Computed values

alpha-CoV₂O₆ by r2SCAN+U → vibrational entropy S_vib at T = 50 K 8.1 J/(mol K), vibrational entropy S_vib at T = 100 K 36.9 J/(mol K), vibrational entropy S_vib at T = 200 K 104.4 J/(mol K), vibrational entropy S_vib at T = 298 K 162.9 J/(mol K), vibrational entropy S_vib at T = 600 K 292.5 J/(mol K), vibrational entropy S_vib at T = 1000 K 400.5 J/(mol K)